Calculated properties

When yttrium indium germanide (Y₄InGe₃) (space group Pmm2) is calculated with DFT (r2SCAN) (remark: metallic, and in good metals electrons carry most of the heat), the bulk over shear modulus is 1.50, the longitudinal sound speed is 5.01 km/s, the transverse sound speed is 2.97 km/s, the mean sound speed is 3.29 km/s, the Debye temperature is 340 K and the minimum lattice thermal conductivity is 0.73 W/(m K).

We ran DFT (r2SCAN) on manganese aluminum chromium selenide (MnAlCr₂Se₆) (space group R3) (remark: metallic, and in good metals electrons carry most of the heat) and found that its bulk over shear modulus is 2.57, its longitudinal sound speed is 4.74 km/s, its transverse sound speed is 2.40 km/s, its mean sound speed is 2.69 km/s, its Debye temperature is 292 K and its minimum lattice thermal conductivity is 0.71 W/(m K).

When the Hf-Ti-Zn compound Hf₂TiZn₅ (space group I4/mmm) is calculated with DFT (r2SCAN) (remark: metallic, and in good metals electrons carry most of the heat), the bulk over shear modulus is 2.38, the longitudinal sound speed is 4.38 km/s, the transverse sound speed is 2.28 km/s, the mean sound speed is 2.55 km/s, the Debye temperature is 301 K and the minimum lattice thermal conductivity is 0.78 W/(m K).

When the Y-Cu-Al compound Y₂Cu₆Al (space group P3̄m1) is calculated with DFT (r2SCAN) (remark: metallic, and in good metals electrons carry most of the heat), the bulk over shear modulus is 3.12, the longitudinal sound speed is 4.69 km/s, the transverse sound speed is 2.22 km/s, the mean sound speed is 2.50 km/s, the Debye temperature is 296 K and the minimum lattice thermal conductivity is 0.80 W/(m K).

We ran DFT (r2SCAN) on Li5Ca9(BO3)7F2 (space group P1) and found that its bulk over shear modulus is 2.54, its longitudinal sound speed is 7.01 km/s, its transverse sound speed is 3.56 km/s, its mean sound speed is 3.99 km/s, its Debye temperature is 526 K and its minimum lattice thermal conductivity is 1.5 W/(m K).

We ran DFT (r2SCAN) on the Sc-Au-Zn compound Sc₂AuZn₂ (space group I4mm) (remark: metallic, and in good metals electrons carry most of the heat) and found that its bulk over shear modulus is 1.96, its longitudinal sound speed is 4.57 km/s, its transverse sound speed is 2.52 km/s, its mean sound speed is 2.80 km/s, its Debye temperature is 320 K and its minimum lattice thermal conductivity is 0.78 W/(m K).

When the Nb-Pd-Au compound NbPd₂Au (space group Pmmn) is calculated with DFT (r2SCAN) (remark: metallic, and in good metals electrons carry most of the heat), the bulk over shear modulus is 2.92, the longitudinal sound speed is 4.79 km/s, the transverse sound speed is 2.32 km/s, the mean sound speed is 2.61 km/s, the Debye temperature is 309 K and the minimum lattice thermal conductivity is 0.83 W/(m K).

When RbAuSe2 (space group P4/mbm) is calculated with r²SCAN+rVV10, the bulk over shear modulus is 1.95, the longitudinal sound speed is 2.68 km/s, the transverse sound speed is 1.48 km/s, the mean sound speed is 1.65 km/s, the Debye temperature is 160 K and the minimum lattice thermal conductivity is 0.33 W/(m K).

When magnesium iron ruthenium oxide (Mg₂FeRuO₆) (space group R3) is calculated with r²SCAN+U, the bulk over shear modulus is 2.02, the longitudinal sound speed is 7.84 km/s, the transverse sound speed is 4.29 km/s, the mean sound speed is 4.78 km/s, the Debye temperature is 655 K and the minimum lattice thermal conductivity is 1.9 W/(m K).

When lithium calcium ruthenium oxide (LiCa₃RuO₆) (space group R3̄c) is calculated with DFT (r2SCAN), the bulk over shear modulus is 1.79, the longitudinal sound speed is 6.95 km/s, the transverse sound speed is 3.94 km/s, the mean sound speed is 4.38 km/s, the Debye temperature is 570 K and the minimum lattice thermal conductivity is 1.6 W/(m K).

We ran DFT (r2SCAN) on CaCo12B6 (space group R-3m) (remark: metallic, and in good metals electrons carry most of the heat) and found that its bulk over shear modulus is 1.87, its longitudinal sound speed is 7.00 km/s, its transverse sound speed is 3.91 km/s, its mean sound speed is 4.36 km/s, its Debye temperature is 605 K and its minimum lattice thermal conductivity is 1.8 W/(m K).

When hafnium zirconium selenide (Hf₃ZrSe₈) (space group R3̄m) is calculated with r²SCAN+rVV10, the bulk over shear modulus is 1.86, the longitudinal sound speed is 2.93 km/s, the transverse sound speed is 1.64 km/s, the mean sound speed is 1.82 km/s, the Debye temperature is 183 K and the minimum lattice thermal conductivity is 0.39 W/(m K).

We ran r²SCAN+rVV10 on barium palladium arsenide (BaPdAs) (space group P2₁3) (remark: metallic, and in good metals electrons carry most of the heat) and found that its bulk over shear modulus is 3.37, its longitudinal sound speed is 3.72 km/s, its transverse sound speed is 1.72 km/s, its mean sound speed is 1.93 km/s, its Debye temperature is 195 K and its minimum lattice thermal conductivity is 0.46 W/(m K).

When KCuSe (space group P63/mmc) is calculated with DFT (r2SCAN), the bulk over shear modulus is 1.58, the longitudinal sound speed is 4.21 km/s, the transverse sound speed is 2.46 km/s, the mean sound speed is 2.73 km/s, the Debye temperature is 282 K and the minimum lattice thermal conductivity is 0.61 W/(m K).

When α-anhydrous cadmium sulfate is calculated with DFT (r2SCAN), the bulk over shear modulus is 2.36, the longitudinal sound speed is 4.78 km/s, the transverse sound speed is 2.49 km/s, the mean sound speed is 2.78 km/s, the Debye temperature is 360 K and the minimum lattice thermal conductivity is 1.0 W/(m K).

We ran DFT (r2SCAN) on WPd4Pt4 (space group I4/mmm) (remark: metallic, and in good metals electrons carry most of the heat) and found that its bulk over shear modulus is 3.00, its longitudinal sound speed is 4.49 km/s, its transverse sound speed is 2.16 km/s, its mean sound speed is 2.43 km/s, its Debye temperature is 292 K and its minimum lattice thermal conductivity is 0.80 W/(m K).

We ran DFT (r2SCAN) on calcium copper gold nitride (Ca₂CuAuN) (space group P4/mmm) (remark: metallic, and in good metals electrons carry most of the heat) and found that its bulk over shear modulus is 1.99, its longitudinal sound speed is 4.49 km/s, its transverse sound speed is 2.46 km/s, its mean sound speed is 2.75 km/s, its Debye temperature is 310 K and its minimum lattice thermal conductivity is 0.75 W/(m K).

When the Co-Ni compound Co₈Ni₃ (space group C2/m) is calculated with DFT (r2SCAN) (remark: metallic, and in good metals electrons carry most of the heat), the bulk over shear modulus is 2.22, the longitudinal sound speed is 6.20 km/s, the transverse sound speed is 3.29 km/s, the mean sound speed is 3.67 km/s, the Debye temperature is 497 K and the minimum lattice thermal conductivity is 1.5 W/(m K).

When Zr3Cu4Si6 (space group I4/mmm) is calculated with DFT (r2SCAN) (remark: metallic, and in good metals electrons carry most of the heat), the bulk over shear modulus is 1.51, the longitudinal sound speed is 6.70 km/s, the transverse sound speed is 3.97 km/s, the mean sound speed is 4.40 km/s, the Debye temperature is 532 K and the minimum lattice thermal conductivity is 1.3 W/(m K).

When magnesium chromium fluoride (MgCr₂F₁₂) (space group P1̄) is calculated with r²SCAN+U+rVV10, the bulk over shear modulus is 1.35, the longitudinal sound speed is 3.95 km/s, the transverse sound speed is 2.41 km/s, the mean sound speed is 2.66 km/s, the Debye temperature is 349 K and the minimum lattice thermal conductivity is 0.94 W/(m K).

When Cu₄NiSi₂S₇ (space group P1) is calculated with DFT (r2SCAN), the bulk over shear modulus is 2.26, the longitudinal sound speed is 5.89 km/s, the transverse sound speed is 3.11 km/s, the mean sound speed is 3.48 km/s, the Debye temperature is 400 K and the minimum lattice thermal conductivity is 1.0 W/(m K).

We ran DFT (r2SCAN) on the Rh-Cu-Zn compound Rh₄CuZn₅ (space group P4/mmm) (remark: metallic, and in good metals electrons carry most of the heat) and found that its bulk over shear modulus is 2.37, its longitudinal sound speed is 5.26 km/s, its transverse sound speed is 2.73 km/s, its mean sound speed is 3.06 km/s, its Debye temperature is 386 K and its minimum lattice thermal conductivity is 1.1 W/(m K).

We ran r²SCAN+rVV10 on potassium tin selenide (K₃SnSe₃) (space group P2₁/c) and found that its bulk over shear modulus is 1.79, its longitudinal sound speed is 3.23 km/s, its transverse sound speed is 1.83 km/s, its mean sound speed is 2.04 km/s, its Debye temperature is 189 K and its minimum lattice thermal conductivity is 0.37 W/(m K).

We ran r²SCAN+rVV10 on C₆H₁₂CaN₄O₉S₂ (space group P1̄) and found that its bulk over shear modulus is 2.58, its longitudinal sound speed is 4.90 km/s, its transverse sound speed is 2.48 km/s, its mean sound speed is 2.78 km/s, its Debye temperature is 389 K and its minimum lattice thermal conductivity is 1.2 W/(m K).

We ran DFT (r2SCAN) on the Sr-Pt-Zn compound SrPt₂Zn₂ (space group I4/mmm) and found that its bulk over shear modulus is 2.59, its longitudinal sound speed is 3.81 km/s, its transverse sound speed is 1.92 km/s, its mean sound speed is 2.16 km/s, its Debye temperature is 239 K and its minimum lattice thermal conductivity is 0.59 W/(m K).

We ran DFT (r2SCAN) on magnesium palladium boride (Mg₂Pd₆B) (space group Fm3̄m) (remark: metallic, and in good metals electrons carry most of the heat) and found that its bulk over shear modulus is 2.72, its longitudinal sound speed is 5.05 km/s, its transverse sound speed is 2.51 km/s, its mean sound speed is 2.82 km/s, its Debye temperature is 344 K and its minimum lattice thermal conductivity is 0.94 W/(m K).

We ran r²SCAN+rVV10 on lanthanum selenide (La₁₀Se₁₉) (space group P4₂/n) and found that its bulk over shear modulus is 1.82, its longitudinal sound speed is 4.39 km/s, its transverse sound speed is 2.47 km/s, its mean sound speed is 2.75 km/s, its Debye temperature is 275 K and its minimum lattice thermal conductivity is 0.59 W/(m K).

We ran DFT (r2SCAN) on the Ni-Pt-Sn compound NiPtSn₂ (space group P3̄m1) (remark: metallic, and in good metals electrons carry most of the heat) and found that its bulk over shear modulus is 2.53, its longitudinal sound speed is 4.32 km/s, its transverse sound speed is 2.20 km/s, its mean sound speed is 2.46 km/s, its Debye temperature is 277 K and its minimum lattice thermal conductivity is 0.69 W/(m K).

When C₁₂H₈N₂O₄Zn (space group Fdd2) is calculated with r²SCAN+rVV10, the bulk over shear modulus is 2.07, the longitudinal sound speed is 3.80 km/s, the transverse sound speed is 2.06 km/s, the mean sound speed is 2.30 km/s, the Debye temperature is 316 K and the minimum lattice thermal conductivity is 0.94 W/(m K).

We ran DFT (r2SCAN) on SrTeO₄ (strontium tellurate) (space group Pbcn) and found that its bulk over shear modulus is 3.07, its longitudinal sound speed is 4.88 km/s, its transverse sound speed is 2.32 km/s, its mean sound speed is 2.61 km/s, its Debye temperature is 313 K and its minimum lattice thermal conductivity is 0.86 W/(m K).

We ran DFT (r2SCAN) on scandium ruthenium iridium carbide (ScRu₂IrC) (space group P4/mmm) (remark: metallic, and in good metals electrons carry most of the heat) and found that its bulk over shear modulus is 1.67, its longitudinal sound speed is 6.52 km/s, its transverse sound speed is 3.76 km/s, its mean sound speed is 4.18 km/s, its Debye temperature is 523 K and its minimum lattice thermal conductivity is 1.4 W/(m K).

We ran DFT (r2SCAN) on the Y-Mg-Hf compound Y₅Mg₄Hf (space group P4/mmm) (remark: metallic, and in good metals electrons carry most of the heat) and found that its bulk over shear modulus is 1.75, its longitudinal sound speed is 4.38 km/s, its transverse sound speed is 2.49 km/s, its mean sound speed is 2.77 km/s, its Debye temperature is 273 K and its minimum lattice thermal conductivity is 0.57 W/(m K).